Simulation summary

According to DFT-r2SCAN, Ba4PdTi2O10 (Cmce) has a volume of 15 Å³/atom.
At the r2SCAN+rVV10 level, SrAg$_2$PuCl$_8$ (P-1, #2) shows a sizes of spin moments (with spin-orbit coupling, Pu) of 3.81 μB.
At the DFT-r2SCAN level, Sr2MgRhO6 (I4/m) shows a Curie Weiss temperature of -306 K.
According to r2SCAN+rVV10, K2LiPaS4 (P2/m) has a field gradient Vzz (Li) of 0.027 ×10²¹ V/m², a field gradient's asymmetry (Li) of 0.90, a quadrupole coupling size (Li) of 0.026 MHz, a highest NQR line (Li) of 0.015 MHz, a field gradient Vzz (Pa) of 27.1 ×10²¹ V/m² and a field gradient's asymmetry (Pa) of 0.81.
According to MS1, potassium azide (R-3m, #166) has a hole mass (harmonic mean over directions) of 2.401 m_e.
At the DFT-r2SCAN level, the (001) surface of ordered inverse spinel magnesium indium oxide (P4$_1$22, #91) (terminated by half a layer of In, with O, MgInO$_3$, In, MgInO$_3$, O, In and MgInO$_4$ beneath, from the bulk band edges) shows a surface electron affinity of 4.3 eV.
At the DFT-r2SCAN level, a defect pair of Sr substituting for Hf and Sn substituting for Hf (SrHf–SnHf) in m-hafnia (remark: the host may rearrange around Sn_Hf–Sr_Hf(0); the host may rearrange around Sr_Hf(0)) shows a binding energy (positive if they attract) (Sn_Hf(0) + Sr_Hf(0) → Sn_Hf–Sr_Hf(0)) of 0.37 eV.
At the r2SCAN+rVV10 with HSE06 band edges level, a SrMg$_2$N$_2$(10-11)/AgYTe$_2$(001) stack shows a valence offset (film less substrate) of 0.25 eV and a conduction offset (film less substrate) of 1.76 eV.
At the DFT-r2SCAN level, beta-lanthanum scandium borate (R32, #155) (at a temperature of 600 K) shows a lattice thermal conductivity of 1.9 W/(m K), an isotopically pure lattice thermal conductivity of 1.9 W/(m K), a lattice thermal conductivity in 100 nm grains of 1.8 W/(m K), a lattice thermal diffusivity of 0.59 mm²/s, an isochoric heat capacity of 3.16 MJ/(m³ K) and a heat capacity weighted anharmonic linewidth percent of frequency of 6.6.
At the DFT-HSE06 level, Cs$_2$LiTmBr$_6$ (Fm-3m, #225) (remark: 4f levels left out) shows a calculated band gap of 5.5 eV.
At the DFT-r2SCAN level, MgHF (Pmn2$_1$, #31) shows an electron density of states mass of 1.4 m_e, an effective density of conduction states at 300 K of 4e+19 per cm³, a distance to the next conduction band of 0.00 eV, a hole mass of 1.4 m_e, a hole density of states mass of 2.9 m_e and an effective density of valence states at 300 K of 1.2e+20 per cm³.
At the r2SCAN with HSE06 band edges level, interstitial O in Hf3GeO8 (P-43m) (remark: further charges may be stable) shows a zero phonon line (electron capture at charge 0) of 3.33 eV and a classical barrier to nonradiative capture (electron capture at charge 0) of 0.00 eV.
According to r2SCAN+U, MnPtSbO$_6$ (Pc, #7) has an electron density of states mass of 1.5 m_e, an effective density of conduction states at 300 K of 4.4e+19 per cm³, a distance to the next conduction band of its spin of 0.33 eV, a distance to the conduction bottom of the other spin of 0.73 eV, a hole mass of 3.1 m_e and a hole density of states mass of 6.8 m_e.
At the DFT-HSE06 level, MnCo$_3$Ga$_2$ (P2/m, #10) (remark: doubtful: it relaxed to a cell whose proportions differ from the given one's by over 8%) shows a volume of 13 Å³/atom.
At the DFT-r2SCAN level, ZrReO$_4$ (I4$_1$md, #109) shows a largest altermagnetic splitting of 0.49 eV, a mean altermagnetic splitting of 0.113 eV and a lead of the best altermagnetic order over the best other of 30.2 meV per magnetic atom.
At the r2SCAN+rVV10 level, (OF$_2$)(PF$_5$) (C2/m, #12) shows a net moment of 0.0 μB/atom.
At the DFT-r2SCAN level, TbRhGe$_2$ (Immm, #71) shows a volume of 19 Å³/atom.
According to r2SCAN + SOC, holes in AgIn(SO$_4$)$_2$ (C2/m, #12) (remark: The holes are so heavy that they may hop rather than move in bands, which the calculation assumes) has a highest power factor over relaxation time (300 K) of 12 ×10¹⁰ W/(m K² s), a highest power factor over relaxation time (600 K) of 11 ×10¹⁰ W/(m K² s) and a highest power factor over relaxation time (900 K) of 9.6 ×10¹⁰ W/(m K² s).
According to r2SCAN+rVV10, the (01-12) surface of Ag2BiIO6 (R-3) has a surface energy of 0.8 J/m2.
At the DFT-r2SCAN level, CaBiO(PO4) (P-1) (at 600 K) shows a lattice thermal conductivity within one 100 nm grain (a) of 1.4 W/(m K), a lattice thermal conductivity within one 100 nm grain (b) of 1.3 W/(m K) and a lattice thermal conductivity within one 100 nm grain (c) of 1.5 W/(m K).
At the r2SCAN+U level, LaCuZnFeO$_6$ (Pc, #7) shows an energy above hull of 138 meV/atom and a density of 6.29 g/cm³.
According to DFT-r2SCAN, Sr$_3$Zn$_8$In$_3$ (Immm, #71) has a unscreened plasma energy of free electrons of 4.35 eV, a least unscreened plasma energy over polarisations of 3.81 eV, a lowest plasmon of 11.15 eV, a plasmonic quality −ε1/ε2 at 633 nm of 0.75, a sunlight absorbed by an opaque piece of 29 % and a daylight through a 10 nm film of 21 %.
At the r2SCAN+rVV10 level, MgCl$_2$·4H$_2$O (Pbcn, #60) shows a mean electron mass of 0.45 m_e.
According to DFT-r2SCAN, the (001) surface of SnIrS (P2$_1$/c, #14) (S-terminated, with Sn beneath) has an outer atoms move out from slab middle (S) of -0.43 Å.
According to SevenNet-0+D3(BJ) (machine-learned potential), CdPO2F (P21/m) (remark: doubtful: it relaxed to a cell whose proportions differ from the given one's by over 8%) has a volume of 15 Å³/atom.
According to SevenNet-l3i5 (machine-learned potential), ordered Rb$_{0.5}$Cs$_{0.5}$CdAs (P-3m1, #164) has a bulk modulus of 20 GPa.
At the DFT-r2SCAN level, InBiO$_2$ (P6$_3$/mmc, #194) ((11-20) in-plane biaxial strain of -2.4%) (remark: doubtful) shows an energy relative to the unstrained cell of 11.96 meV/atom.
At the DFT-r2SCAN level, MoIr$_4$Cu$_3$Al$_4$ (C2, #5) shows an energy of formation of -0.3 eV/atom.
According to DFT-r2SCAN, ordered BeSiAs$_{0.5}$P$_{1.5}$ (C2, #5) has a mean Bader basin volume (Be) of 2.4 Å³, a mean Bader basin volume (Si) of 9.4 Å³, a mean Bader basin volume (As) of 29.0 Å³ and a mean Bader basin volume (P) of 28.4 Å³.
At the GFN1-xTB (tight binding) level, BeCu$_2$Cl$_4$ (I-42m, #121) (external pressure of 8 GPa) (remark: doubtful: it relaxed to a cell whose proportions differ from the given one's by over 8%; without LO-TO splitting) shows a top optical phonon of 595 cm-1.
According to DFT-r2SCAN, Ca2Rh5AlB2 (P4/mbm) has a nearest neighbours (Rh–B) of 2.19 Å, a nearest neighbours (Rh–Al) of 2.66 Å and a nearest neighbours (Ca–B) of 2.72 Å.
At the r2SCAN+rVV10 level, Cs(NH$_3$)$_2$Cl (C2/c, #15) shows a mean electron mass of 0.50 m_e.